{"formula": "Ac2CaSi2", "sg": "P4/mbm, #127", "xc": "r2SCAN", "Re(ε) at 633 nm": 6.9, "imaginary part of the dielectric function at 633 nm": 23}
{"formula": "Sr2Ni(SeO3)3", "sg": "P-1", "xc": "r²SCAN+U", "hull distance [meV atom⁻¹]": 0.0, "ρ [g/cm3]": 4.54}
{"formula": "La2GeSi2", "sg": "C2/m, #12", "xc": "r2SCAN", "ratio of absorption cross-section to particle volume for a small sphere suspended in water at wavelengths of 400 to 700 nm [μm²/μm³]": 17, "ratio of absorption cross-section to particle volume for a small sphere suspended in water at wavelengths of 700 to 1350 nm [μm²/μm³]": 5.2}
{"formula": "Ga4In2TeS3Se2", "sg": "Cm, #8", "xc": "PET-OMAD-S+D3(BJ) (machine-learned potential)", "atomic volume [Å³ per atom]": 23.6}
{"formula": "Pd4Cd3Al", "sg": "I4/mmm", "xc": "N12", "remark": "doubtful: it relaxed to a cell whose proportions differ from the given one's by over 8%", "electronic DOS in a window of about ±0.2 eV centered on the Fermi energy [states/eV per atom]": 0.393}
{"formula": "C20H18N4O15P2V4", "sg": "P-1, #2", "xc": "r²SCAN+rVV10 shifted to the HSE06 gap", "direct absorption onset at α = 1 μm⁻¹ [eV]": 2.78, "theoretical energy difference ΔE (absorption onset minus band gap) [eV]": 0.00, "direct absorption onset at α = 10 μm⁻¹ [eV]": 2.78, "direct absorption coefficient at 589 nm [per μm]": 0.00, "ideal PCE at 0.5 μm absorber thickness (direct transitions only) [%]": 4.1}
{"formula": "GaInAsSb", "sg": "P4/mmm, #123", "case": "pressurized to 1 GPa", "xc": "r2SCAN", "ΔV/V [%]": -1.449}
{"formula": "Ba2Mg4ZnGa3", "sg": "P-4m2", "xc": "r2SCAN", "reflectivity (450 nm) [%]": 51, "reflectivity (550 nm) [%]": 47, "reflectivity (633 nm) [%]": 48, "reflectivity (650 nm) [%]": 51}